alpha-MoO3 in Pnma | r2SCAN meta-GGA | heat of formation -2.04 eV/atom [observed: formation enthalpy = -746.1 kJ/mol (298 K)]
zirconium orthosilicate in I4₁/amd, tetragonal | r2SCAN meta-GGA | bulk modulus B 226 GPa [observed: bulk modulus = 227.9 GPa (zircon, single crystal, 298 K, adiabatic, nonmetamict)]